DFT results

## barium platinate (BaPtO3) (space group P63mc)
DFT (r2SCAN) results
c$_V$(298 K): 0.260 J g⁻¹ K⁻¹

## Sr6ScGa(BO3)6 (space group R-3)
DFT (r2SCAN) results
c$_V$(298 K): 0.541 J g⁻¹ K⁻¹